| Compound | Space group | Case | Method | Calculated least direct gap [eV] |
|---|---|---|---|---|
| RbAg2SbS4 | P3221 | on the r2SCAN+rVV10 structure | HSE06 with spin-orbit coupling | 1.84 |